Computed values

Compound; Symmetry; Theory; C_abs/V of a small sphere in water (400–700 nm) [μm²/μm³]; C_abs/V of a small sphere in water (700–1350 nm) [μm²/μm³]
AgCuIr; P4/nmm, #129; r2SCAN; 13; 2.9
Ca₂Ge₂Sb; P4/mbm, #127; r²SCAN+rVV10; 13; 8.6
PtHfBa; P4/nmm, #129; r2SCAN; 18; 7.2
Al₂Pd₉Sb; P4/mmm, #123; r2SCAN; 12; 3.4
Au₂AgCa₂; P4/mbm, #127; r2SCAN; 35; 5.7
Al₂FeNb; P4/mmm, #123; r2SCAN; 13; 5.9
NaCl-type ThSb; -; r²SCAN+rVV10; 9.4; 16
CaAuZn; Imm2; r2SCAN; 20; 6.2
Hf₂CN; P4/mmm, #123; r2SCAN; 32; 6.1
Ir₂Hf; I4₁/amd, #141; r2SCAN; 9.4; 5.7
Pd₆Sb₂P; P6̄2m, #189; r2SCAN; 18; 5.9
CuPdNbTi; P4mm, #99; r2SCAN; 12; 3.3
IrRhNbMg; F4̄3m, #216; r2SCAN; 9.1; 5.9
GaNiV₂; Immm, #71; r2SCAN; 12; 5.0
BiScYTe; R3m, #160; r²SCAN+rVV10; 12; 5.9
AlMgSr₂; P4/mmm, #123; r2SCAN; 33; 7.5